DFT results

When ScWC₂ (space group P6₃/m, No. 176) is calculated with PBEsol, the unit cell volume (Z = 14) is 612.1 Å³.
When ordered Ta₀.₂₅Nb₀.₇₅C (space group Pmm2, No. 25) is calculated with MACE-MPA-0 (machine-learned potential), the unit cell volume is 90.34 Å³ and the number of atoms in the cell is 8.
We ran r2SCAN on BaZrN2 (space group P4/nmm) and found that its unit cell volume (Z = 2) is 146.2 Å³.
When NbTaCSi (space group P4/mmm, No. 123) is calculated with PBE, the unit cell volume (4 atoms) is 56.82 Å³ and the volume per atom is 14.20 Å³.